When SnGa2Te (I-42d) (temperature: 300) is calculated with HSE06, the lattice thermal conductivity in its best direction at 300 K by the Boltzmann equation in HSE06 is 8.72 W/(m K), the mean lattice thermal conductivity with one isotope of each element at 300 K by the Boltzmann equation in HSE06 is 8.50 W/(m K), the share of the heat-carrying phonons' scattering that is by four-phonon collisions at 300 K by the Boltzmann equation in HSE06 is 11.8 %, the free path beyond which half of the heat is carried at 300 K by the Boltzmann equation in HSE06 is 189.2 nm, the lattice thermal conductivity along a at 300 K by the Boltzmann equation in HSE06 is 8.72 W/(m K) and the lattice thermal conductivity along b at 300 K by the Boltzmann equation in HSE06 is 8.72 W/(m K).
We ran HSE06 on ZrCuSiAs-type ZnLaAsO (P4/nmm) and found that its lattice thermal conductivity in its best direction at 300 K by the Boltzmann equation in HSE06 is 7.82 W/(m K).
We ran HSE06 on Ga5InN6 (R3) and found that its lattice thermal conductivity in its best direction at 300 K by the Boltzmann equation in HSE06 is 89.02 W/(m K).